Within PBEsol, from the optical spectrum, tetragonal Sr5Ge2Bi (I4/mcm, No. 140) (wavelength: 633, thickness: 10) is found to have a Drude plasma frequency of 1.79 eV.
L11 silver antimony ditelluride was studied in r2SCAN, from the optical spectrum, where its Drude plasma frequency equals 2.76 eV.
cubic IrHf2 (Fd-3m, No. 227) was studied in r2SCAN, from the optical spectrum, where its Drude plasma frequency equals 1.91 eV.
Within r2SCAN, from the optical spectrum, tetragonal La6Sr21O26 (I4/mmm, No. 139) is found to have a Drude plasma frequency of 2.37 eV.